DFT results

DFT (r2SCAN) run on intermetallic La3Mg2Ga (P-3m1) finished: absorption of a small sphere in water (400 to 700 nm) = 17 μm²/μm³, absorption of a small sphere in water (700 to 1350 nm) = 4.5 μm²/μm³
hybrid DFT (HSE06) run on TiWO4 (P21/c) finished: bulk modulus in HSE06 = 257 GPa, shear modulus in HSE06 = 114 GPa, Young's modulus in HSE06 = 297 GPa
r²SCAN+rVV10 run on rock-salt cerium arsenide finished: states at the Fermi level per eV per atom of its element (Ce 5d) = 0.086, states at the Fermi level per eV per atom of its element (Ce 4f) = 1.72, states at the Fermi level per eV per atom of its element (As 4s) = 0.00, states at the Fermi level per eV per atom of its element (As 4p) = 0.020
DFT (r2SCAN) run on antimony oxychloride (SbOCl) (P2_1/c) finished: electron effective mass = 1.40 m_e
hybrid DFT (HSE06) run on KAg2PCl6 (R3), +3% biaxial strain in the (0001) plane finished: volume = 32.3 Å³/atom
DFT (r2SCAN) run on Sc6CO2N3 (C2/m) finished: mean Bader charge (Sc) = 1.82 e, mean Bader charge (C) = -2.17 e, mean Bader charge (O) = -1.50 e, mean Bader charge (N) = -1.92 e
r²SCAN+rVV10 run on KIn(C2O4)2·4H2O (I4_1/a) finished: electrons per atom (filled shells, H 1s) = 0.4, band centre from the valence band top (filled shells, H 1s) = -6.04 eV, electrons per atom (filled shells, C 2p) = 1.9, band centre from the valence band top (filled shells, C 2p) = -6.15 eV, electrons per atom (filled shells, O 2p) = 4.8, band centre from the valence band top (filled shells, O 2p) = -2.95 eV
r²SCAN with HSE06 band edges run on BABF (BaAl(BO3)F2) (P-62c), substitutional Si on the B site, optimal growth conditions for forming the defect (remark: further charges may be stable) finished: formation energy with Fermi level at valence band top (charge +1) = -3.45 eV, formation energy with Fermi level at valence band top (charge 0) = 2.99 eV, formation energy with Fermi level at valence band top (charge -1) = 8.80 eV
r²SCAN with HSE06 band edges run on film of Pb on 6H-SiC(0001) (remark: this method failed its lab check) finished: electron barrier = 1.13 eV, hole barrier = 1.78 eV
r²SCAN+rVV10 shifted to the HSE06 gap run on Rb2BaPaSe4 (P2/m) finished: refractive index at long wavelengths = 2.09, electronic permittivity = 4.37, refractive index at 589 nm = 2.18, birefringence at long wavelengths = 0.117, birefringence at 589 nm = 0.149, onset of direct absorption at 1 per μm = 2.72 eV
DFT (r2SCAN) run on intermetallic FePt4 (R-3m) finished: log moment slope with log volume = 0.69, hydrostatic bulk modulus = 246 GPa
hybrid DFT (HSE06) run on alpha-strontium metasilicate (C2/c), substitutional Br on the O site (site 4 of 5), sublattice concentration 1/18 finished: lattice constant a = 12.85 Å, lattice constant b = 7.304 Å, lattice constant c = 11.40 Å, mean distance from the doped site to its nearest neighbour = 2.678 Å, change in volume per atom = 8.166 %
DFT (PBEsol) run on PdAu5 (C2/m), on the lattice of NiAu5 finished: density of states within about 0.2 eV of the Fermi level = 0.289 states/eV per atom
DFT (r2SCAN) run on intermetallic Rh5Zn (P4/mmm) finished: mean Bader charge (Rh) = -0.08 e, mean Bader charge (Zn) = 0.40 e
DFT (r2SCAN) run on niobium boride (Nb3B4) (Immm) finished: resistivity at 300 K = 9.9 μΩ cm [lab value: resistivity 33.5 μΩ cm (300 K)]
r²SCAN+rVV10 run on non-crystalline Se37Ge29S22Sb12 (remark: a learned potential made the glass) finished: electronic dielectric constant = 8.22, static dielectric constant = 16.5
DFT (r2SCAN) run on intermetallic Y3MgCu2 (P4/mmm) finished: states at the Fermi level = 0.62 per eV per atom
r²SCAN+rVV10 shifted to the HSE06 gap run on ZnInBrCl2 (P2_1/m) finished: refractive index at 589 nm (along a) = 2.09, refractive index at 589 nm (along b) = 2.16, refractive index at 589 nm (perpendicular to the ab plane) = 2.21
r²SCAN + SOC run on magnesium aluminum telluride (MgAl2Te4) (I-42m) finished: r2SCAN gap with the coupling = 1.76 eV
DFT (r2SCAN) run on Na2Pd(NO3)4 (P21/c), (001) surface, ending in half a plane of O over O, N, O, half a plane of O and Na, from the bulk band edges finished: surface electron affinity = 5.21 eV
DFT (r2SCAN) run on yttrium nickel germanide (YNiGe3) (I4mm) finished: interband ε2 (0.5 eV) = 47, interband ε2 (0.75 eV) = 46, interband ε2 (1 eV) = 40, interband ε2 (1.25 eV) = 34, interband ε2 (1.5 eV) = 37, interband ε2 (2 eV) = 27
DFT (r2SCAN) run on intermetallic Ni2PdCu9 (P4/mmm) finished: volume = 11.6 Å³/atom
DFT (r2SCAN) run on Ca2MgZn (P4/mmm) finished: formation energy = -0.16 eV/atom
DFT (r2SCAN) run on intermetallic Y4MgPt (F-43m) finished: bulk modulus = 56 GPa